Calculated properties

| compound | symmetry | method | remark | magnetic moment [μB/atom] |
|---|---|---|---|---|
| GdIn13Se21 | P1 | r²SCAN+rVV10 | the magnetic order is undecided | 0.20 |